Simulation summary

Crystal, Symmetry, System, experiment, Functional, Calculated band-gap energy [eV]
Cd3Hg2Zn3S8, P3m1, -1% biaxial strain in the (0001) plane, -, r²SCAN0, 2.5
cubic TiMnFe4, #216, -, -, WC, 0.0
tetragonal Ba(O2)Cl, #115, -, -, hybrid DFT (HSE06), 2.1
orthorhombic YAlGeO5, #55, -, -, hybrid DFT (HSE06), 6.1
hexagonal Hf4ZnAlN2, #187, -, -, MS0, 0.0
monoclinic BaCuInF7, #15, -, -, r²SCAN+U, 3.5
wurtzstannite Cu2HgGeS4, -, -, band gap 1.6 eV (high-temperature orthorhombic), hybrid DFT (HSE06), 1.2
monoclinic C7Br5N, #7, -, -, HSE06+D3, 3.9
rock-salt BaTe, Fm-3m, -, -, vdW-DF2, 1.7
tetragonal carborundum, #136, +0.8% biaxial strain parallel to (001), "unstrained SiC (α, P63mc): band gap 3.02 eV (indirect)", TASK, 2.9
monoclinic ordered Sn2.5Si0.5Pb2, #8, -, -, optB88-vdW, 0.0
rhombohedral ordered SnPbS0.5Se0.5Te, #166, "SL with (m, n) = (4, 4)", -, hybrid DFT (HSE06), 0.4
tetragonal Ni5ZnSe, #123, -, -, HSEsol, 0.0
triclinic Ge3CO8, #1, in the Si3CO8 lattice, -, MS-PBEl, 4.3
orthorhombic ordered SnSe0.5S0.5, #26, -, -, G0W0 with spin-orbit coupling, 1.1
Mo2GaC MAX phase, #194, -2% uniaxial deformation along [1-100], "unstrained Mo2GaC (MAX phase, P63/mmc): band gap 0 eV (a metal, no gap)", LAK, 0.0